{"compound": "GaS", "space_group": "C2/m, monoclinic", "measured": "GaS (P63/mmc): standard entropy = 57.74 J/(mol K) (298 K)", "method": "r2SCAN+rVV10", "vibrational entropy S_vib at T = 50 K [J/(mol K)]": 5.8, "vibrational entropy S_vib at T = 100 K [J/(mol K)]": 17.8, "vibrational entropy S_vib at T = 200 K [J/(mol K)]": 40.4, "vibrational entropy S_vib at T = 298 K [J/(mol K)]": 57.4, "vibrational entropy S_vib at T = 600 K [J/(mol K)]": 90.4, "vibrational entropy S_vib at T = 1000 K [J/(mol K)]": 115.4}
{"compound": "BiGaAl2S6", "space_group": "C2/c", "method": "r2SCAN+rVV10", "vibrational entropy S_vib at T = 50 K [J/(mol K)]": 40, "vibrational entropy S_vib at T = 100 K [J/(mol K)]": 101, "vibrational entropy S_vib at T = 200 K [J/(mol K)]": 210, "vibrational entropy S_vib at T = 298 K [J/(mol K)]": 292, "vibrational entropy S_vib at T = 600 K [J/(mol K)]": 455, "vibrational entropy S_vib at T = 1000 K [J/(mol K)]": 579}
{"compound": "NiGa2Cl8", "space_group": "C2/c, monoclinic", "method": "r2SCAN+U+rVV10", "vibrational entropy S_vib at T = 50 K [J/(mol K)]": 54, "vibrational entropy S_vib at T = 100 K [J/(mol K)]": 141, "vibrational entropy S_vib at T = 200 K [J/(mol K)]": 278, "vibrational entropy S_vib at T = 298 K [J/(mol K)]": 375, "vibrational entropy S_vib at T = 600 K [J/(mol K)]": 558, "vibrational entropy S_vib at T = 1000 K [J/(mol K)]": 696}
{"compound": "PrCuAl3", "space_group": "I4mm", "method": "r²SCAN", "vibrational entropy S_vib at T = 50 K [J/(mol K)]": 10.5, "vibrational entropy S_vib at T = 100 K [J/(mol K)]": 41.5, "vibrational entropy S_vib at T = 200 K [J/(mol K)]": 100.5, "vibrational entropy S_vib at T = 298 K [J/(mol K)]": 144.0, "vibrational entropy S_vib at T = 600 K [J/(mol K)]": 226.5, "vibrational entropy S_vib at T = 1000 K [J/(mol K)]": 289.5}